First-principles data

Formula, Space group, Functional, Result, experimental value
NiBe, Pm-3m, PBEsol, density 6.52 g/cc; electronic density of states at the Fermi level N(E_F) 0.57 per eV per atom, density = 6.25 g/cm³ (B2)
YCu3S3, R-3, HSE06, calculated minimum direct band gap 2.54 eV, "YCu3S3 (trigonal, P-3): band gap = 1.78 eV (conductivity)"